Computed values

Task: estimate the PBEsol result for Ba3Ge4 in #65 (under biaxial strain of -1% in the (001) plane).
Answer: strain-induced change in total energy 1.124 meV/atom and average in-plane stress (σxx + σyy)/2 (tensile > 0) -0.651 GPa